{"formula": "ordered Ba0.25Sr0.5Ca0.25Se", "sg": "P2/m, monoclinic", "xc": "PBEsol", "volume [Å^3/atom]": 30}
{"formula": "Pd3Sn (100) [Pm-3m]/Cu2ZnSnSe4 (100) [I-4]", "xc": "r2SCAN+rVV10", "shortest interfacial contact distance [Å]": 2.44, "interface dipole Δ [eV]": 0.18}
{"formula": "magnesium vanadium chloride MgV2Cl6", "sg": "C2/m, monoclinic", "xc": "r2SCAN+U+rVV10", "area-normalized exfoliation energy [meV Å⁻²]": 12.7, "E_exf per atom [meV/atom]": 47, "monolayer ionization potential [eV]": 6.09, "electron affinity E_EA of the free-standing monolayer [eV]": 2.73}
{"formula": "FeNi (100) [P4/mmm] on Cu2O (110) [Pn-3m]", "xc": "r2SCAN+rVV10 with HSE06 band edges", "remark": "this method failed a lab check: a barrier's change between two metals on one substrate", "n-type SBH [eV]": 0.81, "p-type SBH [eV]": 1.14}